crystal  functional  result
cubic calcium telluride (100) covered by orthorhombic Pd<sub>2</sub>B(010)  r²SCAN+rVV10  minimum interfacial distance 2.85 Å; interface dipole Δ 1.15 eV
orthorhombic Ag<sub>2</sub>BaSnS<sub>4</sub>(010) covered by hexagonal zirconium(10-10)  r²SCAN+rVV10  minimum interfacial distance 2.47 Å; interface dipole Δ -0.836 eV
tetragonal InGaP<sub>2</sub>(001) [zincblende (100)] covered by cubic zinc selenide (100), lattice match 4  r²SCAN+rVV10  minimum distance across the interface 2.32 Å
orthorhombic zinc monoarsenide (001) covered by monoclinic tantalum diantimonide (20-1)  r²SCAN+rVV10  minimum interfacial distance 2.55 Å; interface dipole Δ 0.24 eV
trigonal magnesium chloride (0001) covered by orthorhombic Nb<sub>2</sub>B<sub>3</sub>(010)  r²SCAN+rVV10  minimum interfacial distance 2.78 Å; interface dipole Δ 2.07 eV
I-42d SiO2(100) on R-3c Al2O3(01-12), fit 2  r²SCAN+rVV10  minimum interfacial distance 1.65 Å